Computed values

formula	symmetry	case	functional	remark	result
Au2P7	C2/m	-	DFT-r2SCAN	-	hole eff. mass (9° from a) 0.30 m_e; effective mass of holes at 9° to the ab-plane normal 0.42 m_e; mh* (∥ b) 1.0 m_e
Tm₀.₉Mg₀.₁O₁.₄₅ in contact with 4H-SiC	-	-	r2SCAN with hybrid band edges	a learned potential made the glass; 4f levels left out	valence band offset Ev(4H-SiC) − Ev(Tm₀.₉Mg₀.₁O₁.₄₅) 2.578 eV
stannite Cu₂HgGeS₄	I4̄2m	-	r2SCAN + spin-orbit coupling	The undoped crystal's own electrons and holes change the coefficient by 10 μV/K or more up to 10¹⁹ per cm³ at 600 K and up to 10²⁰ at 900 K, and the second set's often at heavier doping and lower temperature too. Those values, of which some even have their sign reversed, hang on the gap, and on giving electrons and holes the same relaxation time. r2SCAN usually makes a gap too narrow. HSE06 gives these bands a gap of 1.09 eV	undoped thermopower at 300 K with ∇T along a -380 μV/K; undoped thermopower at 600 K with ∇T along a -172 μV/K; undoped thermopower at 900 K with ∇T along a -116 μV/K; intrinsic Scc(300 K) -391 μV/K; intrinsic Scc(600 K) -180 μV/K; intrinsic Scc(900 K) -121 μV/K
Mg₁₄NbZn	Amm2	-	DFT-r2SCAN	-	mean Bader atomic volume of magnesium 15.7 Å3; mean Bader atomic volume of niobium 68.9 Å3; mean Bader atomic volume of zinc 33.9 Å3
Sr₄Ru₄O₁₁	Pm	-	DFT-r2SCAN	-	normalized volume derivative of the magnetic moment, (V/M)(dM/dV) 0.05; bulk modulus B 155 GPa
K₂La₂PaS₆	C2/m	-	r2SCAN+rVV10	-	formation enthalpy -2.1 eV atom⁻¹
TlBa₆I₅	C2/m	-	r2SCAN+rVV10	-	DOS(EF) (with SOC) 0.44 per eV per atom
CdZnTe₂(100) [P4̄m2] [zincblende (110)] deposited on BaTiO₃(110) [P4mm], lattice match 2	-	-	r2SCAN+rVV10 with HSE06 band edges	-	valence band offset Ev(CdZnTe₂) − Ev(BaTiO₃) 2.28 eV; conduction band offset Ec(CdZnTe₂) − Ec(BaTiO₃) 0.525 eV
SrCaAg₂F₆	P2₁/c	-	DFT-r2SCAN	-	Vzz at the Ca nucleus 1.74 ×10²¹ V/m²; asymmetry parameter η of the Ca EFG tensor 0.19; absolute value of eQV_zz/h at the calcium nucleus 1.72 MHz; max. NQR freq. (Ca) 0.366 MHz
TaMo₈	I4/mmm	-	DFT-r2SCAN	-	lattice parameter along the a axis 9.506 Å; lattice constant c 3.171 Å; density 10.99 g cm⁻³; average nearest-neighbor distance ⟨dNN⟩ 2.721 Å; shortest Mo–X distance (X in the first shell) 2.694 Å; d_max from Mo to its first coordination shell 2.770 Å
non-crystalline SiO₂-Al₂O₃-B₂O₃-P₂O₅ (molar ratio 70.1:14.3:11:4.5)	-	-	r2SCAN+rVV10	a learned potential made the glass	density 2.228 g cm⁻³; E-modulus 62.808 GPa; mean cationic coordination number ⟨CN⟩ 3.890; avg. bond length 1.613 Å; formation energy E_f -2.872 eV atom⁻¹
Pd₃Au₃Al₂	P6̄2m	-	DFT-r2SCAN	-	absolute value of eQV_zz/h at the aluminum nucleus 4.46 MHz; max. NQR freq. (Al) 1.34 MHz
In2Al4AsSb5	P3m1	on the lattice of Ga2Al4AsSb5	DFT-PBEsol	-	lowest optical phonon frequency at Γ (imaginary shown as negative) 21.54 1/cm
Cu₃NbS₄(110) [P4̄3m]/LaFeO₃(100) [Pnma] junction	-	-	r2SCAN+rVV10	-	shortest nearest-neighbour distance across the interface 1.94 Å
CuCo2F9	C2	-	r2SCAN+U and HSE06	-	clamped-ion dielectric permittivity ε(∞) 3.23; ionic permittivity 4.46; refractive index 1.80; optical birefringence 0.018; normal-incidence reflectance below the band gap 0.081; electronic dipole polarizability 16.5 Å³ per formula unit
kuramite Cu₃SnS₄	-	-	DFT-r2SCAN	-	ħω_p (intraband, unscreened) 2.93 eV; first (lowest) plasmon energy 1.26 eV; spectral width of the transmission window above the plasmon 0.34 eV; fraction of incident sunlight absorbed by an opaque specimen 69 %; T_vis of a 10 nm film 65 %; spectral width of the hyperbolic regime 0.00 eV
LaB₃O₆	C2/c	O self-interstitial (Oᵢ)	DD-RSH-CAM	further charges may be stable	transition level ε(0/2-) measured from the VBM 3.73 eV; transition level ε(0/2-) measured down from the CBM 5.91 eV
C₁₈H₁₂BrN₅O	P1̄	-	r2SCAN+rVV10	-	number of 2p electrons per nitrogen atom in filled states 3.1; centre of gravity of the occupied N 2p states with respect to the top of the valence band -4.00 eV; number of 4p electrons per bromine atom in filled states 5.0; centre of gravity of the occupied Br 4p states with respect to the top of the valence band -1.89 eV
NiRhIr₂	I4̄m2	-	DFT-r2SCAN	-	Ni 3d projected DOS at the Fermi level (states/eV per Ni atom) 1.28; Rh 4d projected DOS at the Fermi level (states/eV per Rh atom) 1.00; Ir 5d projected DOS at the Fermi level (states/eV per Ir atom) 0.93
La3ONS2	C2/m	self-trapped electron	DFT-r2SCAN	no self-trapped carrier was found	trapping energy E_trap 0.00 eV
half-Heusler TaPtGa	-	n-type carriers	r2SCAN + spin-orbit coupling	The undoped crystal's own electrons and holes change the coefficient by 10 μV/K or more up to 10¹⁸ per cm³ at 900 K, and the second set's often at heavier doping and lower temperature too. Those values hang on the gap, and on giving electrons and holes the same relaxation time. HSE06 gives these bands a gap of 1.49 eV	maximum PF/τ at 300 K 7.3 ×10¹⁰ W/(m K² s); maximum PF/τ at 600 K 18 ×10¹⁰ W/(m K² s); maximum PF/τ at 900 K 40 ×10¹⁰ W/(m K² s)
Lu₂Ru₁.₅Ti₀.₅O₇	Fd3̄m	disordered solid solution	DFT-r2SCAN	-	density 8.37 g cm⁻³
Cs₃Fe₂F₉	P6₃/mmc	-	r2SCAN+U and HSE06	-	static k value 7
BiAl(BO₃)₂	C2	at a temperature of 300 K	DFT-r2SCAN	-	isochoric volumetric heat capacity 1.90 MJ/(m³ K)